## AcPaS4 (P4/mmm, tetragonal), absolute temperature 300 K
r²SCAN+rVV10 results
median free path (heat carriers): 28 nm
median speed (heat carriers): 2.6 km/s
median lifetime (heat carriers): 12 ps

## YCuS2 (Pnma, orthorhombic)
r²SCAN+SOC results
undoped carriers of each sign (900 K): 2.4e+15 per cm³

## AgCuCdSiSe4 (I-4, tetragonal), F on the Se site, in the growth limit that most favours this defect
r²SCAN with HSE06 band edges results
formation energy with Fermi level at valence band top (charge +1): 0.57 eV
formation energy with Fermi level at valence band top (charge 0): 1.93 eV
formation energy with Fermi level at valence band top (charge -1): 3.63 eV

## Sr2Cu2TeSeF2 (P4mm)
r2SCAN results
energy above hull: 31 meV/atom
cohesive energy: 4.42 eV/atom
density: 5.85 g/cm³
formation energy with spin-orbit coupling: -2.177 eV/atom

## sodium dipotassium citrate (P-1, triclinic)
r²SCAN+rVV10 results
elastic constant (C45): -0.2 GPa
elastic constant (C46): 0.8 GPa
elastic constant (C56): -0.4 GPa

## K3Mo10O30 (C2/m, monoclinic)
B3LYP results
formation energy: -2.15 eV per atom

## BaCa6Mg2 (P4/mmm, tetragonal)
r2SCAN results
field gradient Vzz (Ba): 1.99 ×10²¹ V/m²
field gradient's asymmetry (Ba): 0.00
quadrupole coupling size (Ba): 11.4 MHz
highest NQR line (Ba): 5.68 MHz
field gradient Vzz (Mg): -0.70 ×10²¹ V/m²
field gradient's asymmetry (Mg): 0.00

## La3Te2S (P-3m1)
PBEsol+SOC results
phonon energy below which half of the resistivity at 77 K lies: 10 meV

## MgPbSSe (R3m), -1.2% uniaxial strain along [0001]
PBEsol results
remark: without LO-TO splitting
highest zone-center phonon frequency: 231 cm⁻¹

## NbRu2RhAl2 (P4mm), Ni substituting for Ru (8-fold site), 1 in 8
r²SCAN+rVV10 results
substitution energy: 0.22 eV

## MgZnO2 (P3m1)
PBEsol results
volume: 11.9 Å³ per atom

## scandium niobate (Pnc2, orthorhombic)
r2SCAN results
strongest Raman line: 429 cm-1
strongest Raman line percent of area: 16
strongest Raman line efficiency: 250 ×10⁻⁹ per cm per sr
total Raman efficiency: 1600 ×10⁻⁹ per cm per sr
mean electronic permittivity: 5.00